Calculated properties

Formula & Space group & Case & Method & Remark & Result & experiment \\
\hline
amorphous Si₀.₃₆₁C₀.₂₉₅N₀.₃₄₄:H (39 at.% H, 2.007 g/cc) & - & - & r2SCAN+rVV10 & a learned potential made the glass & vibrational entropy at 300 K 1.082 k_B per atom; zero-point vibrational energy 183 meV per atom & - \\
cubic Y-Mg-Ni compound Y₄MgNi & F4̄3m, cubic & - & r2SCAN & - & energy above the ground-state hull 0.0 meV per atom; E_coh 3.99 eV per atom; DOS at the Fermi level 1.08 per eV per atom; γ_band 15.30 mJ/(mol K²); crystallographic density D_x 4.52 g/cm³ & - \\
tetragonal As₂F₂GaLiSr₂ & P4̄m2, tetragonal & - & r2SCAN, harmonic & - & upper-to-lower edge frequency ratio of the lowest phonon band gap (r2SCAN, 1 if no gap) 1.02; E_ZPE (r2SCAN) 36.8 meV per atom; r2SCAN phonon entropy S_ph(298 K) 244.8 J/(mol K) & - \\
orthorhombic lanthanum tungsten nitride (LaWN₃) & Amm2, orthorhombic & - & r2SCAN & - & energy above the ground-state hull 15 meV per atom; E_coh 6.46 eV per atom; DOS at the Fermi level 0.07 per eV per atom; γ_band 0.75 mJ/(mol K²); crystallographic density D_x 9.16 g/cm³; formation energy per atom including spin-orbit coupling -1.194 eV per atom & - \\
tetragonal Hf-Pt-Al compound Hf₂PtAl₂ & P4/mbm, tetragonal & - & r2SCAN & - & energy above the ground-state hull 59 meV per atom; E_coh 5.92 eV per atom; DOS at the Fermi level 0.32 per eV per atom; γ_band 3.80 mJ/(mol K²); crystallographic density D_x 11.35 g/cm³; formation energy per atom including spin-orbit coupling -0.802 eV per atom & - \\
hexagonal DyFe₃B₂ (dysprosium iron boride) & P6/mmm, hexagonal & - & PBEsol+DMFT & - & electronic specific heat coefficient 27.486 mJ/(mol K²) & - \\
orthorhombic KNaReH₉ (potassium sodium rhenium hydride) & Pnma, orthorhombic & - & r2SCAN & - & heat capacity at 50 K and constant volume 38 J/(mol K); heat capacity at 100 K and constant volume 70 J/(mol K); heat capacity at 200 K and constant volume 102 J/(mol K); heat capacity at 298 K and constant volume 132 J/(mol K); heat capacity at 600 K and constant volume 200 J/(mol K); heat capacity at 1000 K and constant volume 248 J/(mol K) & - \\
GeP2 & Pbam & - & r2SCAN+rVV10 & - & phonon entropy S_ph(50 K) 6.6 J/(mol K); phonon entropy S_ph(100 K) 21.0 J/(mol K); phonon entropy S_ph(200 K) 51.3 J/(mol K); phonon entropy S_ph(298 K) 75.3 J/(mol K); phonon entropy S_ph(600 K) 123.6 J/(mol K); phonon entropy S_ph(1000 K) 161.1 J/(mol K) & - \\
Y6Pd2S & P21/c & - & r2SCAN & - & energy above the ground-state hull 27 meV per atom; E_coh 4.89 eV per atom; DOS at the Fermi level 0.86 per eV per atom; γ_band 18.27 mJ/(mol K²); crystallographic density D_x 5.41 g/cm³ & - \\
Cu3Sn4 & R-3m & - & r2SCAN & - & energy above the ground-state hull 57 meV per atom; E_coh 3.47 eV per atom; DOS at the Fermi level 0.33 per eV per atom; γ_band 5.53 mJ/(mol K²); crystallographic density D_x 7.87 g/cm³; formation energy per atom including spin-orbit coupling 0.060 eV per atom & - \\
FeCoAl2 & Fm-3m & - & r2SCAN & - & lowest Γ-point phonon frequency excluding acoustic modes (imaginary reported as negative) 258.9 cm-1; direction-averaged CLTE at 300 K 8.043 ×10⁻⁶ K⁻¹; Gruneisen gamma at 300 K 1.519; molar heat capacity at constant pressure and 300 K 87.28 J/(mol K); S_298.15 82.04 J/(mol K) & - \\
monoclinic Cu₂GeO₃ & Cc, monoclinic & - & r2SCAN & - & heat capacity at 50 K and constant volume 36.6 J/(mol K); heat capacity at 100 K and constant volume 66.6 J/(mol K); heat capacity at 200 K and constant volume 100.2 J/(mol K); heat capacity at 298 K and constant volume 118.8 J/(mol K); heat capacity at 600 K and constant volume 139.8 J/(mol K); heat capacity at 1000 K and constant volume 145.8 J/(mol K) & - \\
FeCo4Pt3 & Immm & - & r2SCAN & - & energy above the ground-state hull 42 meV per atom; E_coh 5.24 eV per atom; DOS at the Fermi level 0.64 per eV per atom; γ_band 12.08 mJ/(mol K²); crystallographic density D_x 14.13 g/cm³; formation energy per atom including spin-orbit coupling -0.153 eV per atom & - \\
hexagonal Mo-Ru compound MoRu₃ & P6₃/mmc, hexagonal & - & r2SCAN & - & heat capacity at 50 K and constant volume 18.8 J/(mol K); heat capacity at 100 K and constant volume 59.2 J/(mol K); heat capacity at 200 K and constant volume 86.8 J/(mol K); heat capacity at 298 K and constant volume 93.6 J/(mol K); heat capacity at 600 K and constant volume 98.0 J/(mol K); heat capacity at 1000 K and constant volume 99.2 J/(mol K) & - \\
trigonal Zr₆O (zirconium oxide) & P3̄1c, trigonal & - & r2SCAN & - & energy above the ground-state hull 0.0 meV per atom; E_coh 6.16 eV per atom; DOS at the Fermi level 0.43 per eV per atom; γ_band 7.14 mJ/(mol K²); crystallographic density D_x 6.54 g/cm³ & - \\
tetragonal Mg-Zn-In compound MgZnIn₂ & P4/mmm, tetragonal & - & r2SCAN & - & energy above the ground-state hull 88 meV per atom; E_coh 2.01 eV per atom; DOS at the Fermi level 0.34 per eV per atom; γ_band 3.24 mJ/(mol K²); crystallographic density D_x 6.26 g/cm³ & - \\
Sc6RuGa5 & Cmmm & - & r2SCAN & - & energy above the ground-state hull 14 meV per atom; E_coh 4.40 eV per atom; DOS at the Fermi level 0.35 per eV per atom; γ_band 10.0 mJ/(mol K²); crystallographic density D_x 5.49 g/cm³ & - \\
orthorhombic Mn-Ir compound MnIr₃ & Cmcm, orthorhombic & - & PBEsol+DMFT & - & electronic specific heat coefficient 15.848 mJ/(mol K²) & - \\
orthorhombic Ca₃Cu₄O₁₁Ra₂Tl & Pmm2, orthorhombic & - & r2SCAN & - & E_coh 4.61 eV per atom; DOS at the Fermi level 0.17 per eV per atom; γ_band 8.4 mJ/(mol K²); crystallographic density D_x 6.98 g/cm³; formation energy per atom including spin-orbit coupling -1.845 eV per atom & - \\
orthorhombic V-Ir-Ga compound V₆IrGa & Amm2, orthorhombic & - & r2SCAN & - & energy above the ground-state hull 85 meV per atom; E_coh 5.08 eV per atom; DOS at the Fermi level 0.37 per eV per atom; γ_band 6.96 mJ/(mol K²); crystallographic density D_x 8.82 g/cm³; formation energy per atom including spin-orbit coupling -0.339 eV per atom & - \\
Zn3InAlO6 & R3m & - & first-order quasi-harmonic phonons in HSE06 (with r2SCAN's k-mesh correction) & - & Reuss bound on the bulk modulus at 300 K calculated with the HSE06 hybrid functional 162.7 GPa; HSE06 direction-averaged linear CTE at 300 K 5.5 ×10⁻⁶ K⁻¹; HSE06-calculated mean Grüneisen constant at 300 K 0.99; isobaric molar heat capacity at 300 K using the HSE06 hybrid functional 211 J/(mol K); HSE06 thermal pressure coefficient at 300 K 2.71 MPa/K; V(300 K) from first-order QHA with HSE06 11.59 Å³ per atom & - \\
FeB & Cmcm & +1.5% uniaxial strain along [010], other dimensions held & PBEsol+DMFT & - & electronic specific heat coefficient 23.16 mJ/(mol K²) & unstrained FeB (Pnma): Sommerfeld coefficient 10.33 mJ/(mol K²) \\
tetragonal Pt-Ag compound Pt₄Ag & I4/mmm, tetragonal & - & r2SCAN & - & energy above the ground-state hull 39 meV per atom; E_coh 5.11 eV per atom; DOS at the Fermi level 1.13 per eV per atom; γ_band 13.25 mJ/(mol K²); crystallographic density D_x 18.85 g/cm³; formation energy per atom including spin-orbit coupling 0.009 eV per atom & - \\
cubic Mn-Fe compound Mn₁₇Fe₁₂ & I4̄3m, cubic & - & a learned potential, harmonic, on a structure that the potential relaxed and DFT didn't & - & edge ratio ν_high/ν_low of the lowest-lying vibrational band gap predicted by an ML potential (1 for a gapless spectrum) 1.02; vibrational zero-point energy calculated with a machine learning force field 37.4 meV per atom; S_vib (298 K, MLIP) 809 J/(mol K) & - \\
tetragonal La₂TiPt₃Ge₄ (lanthanum titanium platinum germanide) & P4̄m2, tetragonal & - & r2SCAN & - & energy above the ground-state hull 46 meV per atom; E_coh 5.52 eV per atom; DOS at the Fermi level 0.43 per eV per atom; γ_band 10.2 mJ/(mol K²); crystallographic density D_x 10.12 g/cm³; formation energy per atom including spin-orbit coupling -1.004 eV per atom & - \\
C8H12FeK2N12 & R-3 & - & r2SCAN+rVV10 & - & phonon entropy S_ph(50 K) 77 J/(mol K); phonon entropy S_ph(100 K) 203 J/(mol K); phonon entropy S_ph(200 K) 406 J/(mol K); phonon entropy S_ph(298 K) 574 J/(mol K); phonon entropy S_ph(600 K) 945 J/(mol K); phonon entropy S_ph(1000 K) 1284 J/(mol K) & - \\
LaAuIn & Imm2 & - & r2SCAN & - & energy above the ground-state hull 18 meV per atom; E_coh 4.10 eV per atom; DOS at the Fermi level 0.44 per eV per atom; γ_band 3.15 mJ/(mol K²); crystallographic density D_x 9.62 g/cm³; formation energy per atom including spin-orbit coupling -0.867 eV per atom & - \\
rhombohedral Am₇O₁₂ (americium oxide) & R3̄, rhombohedral & - & r2SCAN & - & energy above the ground-state hull 0.0 meV per atom; E_coh 5.84 eV per atom; DOS at the Fermi level 0.39 per eV per atom; γ_band 17.3 mJ/(mol K²); crystallographic density D_x 11.07 g/cm³; formation energy per atom including spin-orbit coupling -3.301 eV per atom & - \\
orthorhombic Y-Lu-Fe-In compound YLuFe₂In₄ & Amm2, orthorhombic & - & PBEsol+DMFT & - & electronic specific heat coefficient 115.04 mJ/(mol K²) & - \\
monoclinic Ba₄GeSb & C2/c, monoclinic & - & r2SCAN & - & energy above the ground-state hull 71 meV per atom; E_coh 3.24 eV per atom; DOS at the Fermi level 0.47 per eV per atom; γ_band 6.66 mJ/(mol K²); crystallographic density D_x 4.62 g/cm³; formation energy per atom including spin-orbit coupling -0.813 eV per atom & - \\
hexagonal Nb-Co compound NbCo₂ & P6₃/mmc, hexagonal & (0001) biaxial strain, ε = -0.8% & PBEsol+DMFT & - & electronic specific heat coefficient 14.898 mJ/(mol K²) & unstrained NbCo2 (MgCu2 type, Fd-3m): Sommerfeld coefficient 18.9 mJ/(mol K²) \\
orthorhombic Pt-Pd-Co compound Pt₅PdCo₆ & Immm, orthorhombic & - & PBEsol+DMFT & - & electronic specific heat coefficient 312.8 mJ/(mol K²) & - \\